Simulation summary

YHfSbO$_6$ in P$\bar{3}$1c was studied in r2SCAN meta-GGA, where its S$_{vib}$(50 K) equals 11.7 J/(mol K), its S$_{vib}$(100 K) equals 43.2 J/(mol K), its S$_{vib}$(200 K) equals 112.5 J/(mol K), its S$_{vib}$(298 K) equals 172.8 J/(mol K), its S$_{vib}$(600 K) equals 306.9 J/(mol K) and its S$_{vib}$(1000 K) equals 416.7 J/(mol K).